Simulation summary

formula	space group	method	cell volume V (16 atoms) [Å³]	volume per atom [Å³]
orthorhombic FeNi5Al2	Pbam	r²SCAN	179.5	11.22